Simulation summary

Ag2SiO3 [P212121] was studied in r²SCAN, where its formation energy equals -1.58 eV per atom. Within r2SCAN+rVV10, Gd3InO6 [R-3] is found to have a formation energy of -3.31 eV per atom.